Computed values

Calculations on BaPoO3 (space group R3c) with hybrid DFT (HSE06) yield a unit-cell volume (hexagonal axes) of 530.1 Å³ and a number of atoms in the cell of 30. With r2SCAN+rVV10, we obtain for Gd3BiO4I4 (space group Amm2) a unit-cell volume (24 atoms) of 579.8 Å³ and a volume per atom of 24.16 Å³. With rigid-ion Morse (force field), we obtain for t-zirconium oxide (remark: doubtful) a unit-cell volume of 66.03 Å³ and a number of atoms in the cell of 6. With DFT (LDA), we obtain for MgCdGe2Bi4 (space group I-4) a unit-cell volume of 527.3 Å³ and a number of formula units Z of 2. Calculations on Cd2MgS3 (space group Cc) with DFT-PBEsol yield a unit-cell volume (Z = 4) of 575.8 Å³ and a volume per atom of 23.99 Å³. With DFT (r2SCAN), we obtain for GaB3AsBi3 (space group Cm) a unit-cell volume of 337.5 Å³ and a number of formula units Z of 2. With DFT-PBEsol, we obtain for Fr4K2ICl5 (space group P-3m1) a unit-cell volume of 492.7 Å³ and a number of atoms in the cell of 12. With r2SCAN+rVV10, we obtain for Cs2AgCrCl6 (space group Fm-3m) a unit-cell volume of 1043 Å³ and a number of formula units Z of 4. Calculations on WZrS2Te2 (space group P-6m2) with optB88-vdW yield a unit-cell volume of 140.9 Å³, a number of formula units Z of 1 and a volume per atom of 23.48 Å³. With HSE12s, we obtain for LaYNi4Ga2 (space group P-6m2) a unit-cell volume of 137.0 Å³ and a number of atoms in the cell of 8. Calculations on In4BP4As (space group Imm2) with DFT (LDA) yield a unit-cell volume of 445.3 Å³ and a number of formula units Z of 2. With DFT (r2SCAN), we obtain for BaMgPH (space group P4/nmm) a unit-cell volume of 177.4 Å³ and a number of atoms in the cell of 8.